Calculated properties

Within PBEsol, with the gap widened to HSE06's, Ag$_{2}$InGaO$_{4}$ in P$\bar{3}$m1 (carriers: electrons) is found to have an ion-clamped dielectric constant (E$_{g}$ increased to the HSE06 value) of 5.1 and a static permittivity ε$_{s}$ (HSE06-corrected band gap) of 9.9.
ordered Sc$_{0.5}$In$_{0.5}$N in Pmc2$_{1}$ was studied in PBEsol, with the gap widened to HSE06's, where its ion-clamped dielectric constant (E$_{g}$ increased to the HSE06 value) equals 5.8 and its static permittivity ε$_{s}$ (HSE06-corrected band gap) equals 12.0.